Computed values

formula & space group & system & method & remark & result \\
\hline
monoclinic HfO₂ & #14 & F_O-S_O pair & DFT-r2SCAN & a level of F_O–S_O may be missing & binding energy (positive if they attract) (F_O(+1) + S_O(+2) → F_O–S_O(+3)) -0.11 eV; binding energy (positive if they attract) (F_O(+1) + S_O(0) → F_O–S_O(+1)) 0.29 eV \\
monoclinic ZrO₂ & - & Hf_Zr-V_Zr pair & DFT-r2SCAN & Hf_Zr–v_Zr can rearrange into a lower defect; v_Zr can rearrange into a lower defect & binding energy (positive if they attract) (Hf_Zr(0) + v_Zr(-4) → Hf_Zr–v_Zr(-4)) 0.08 eV \\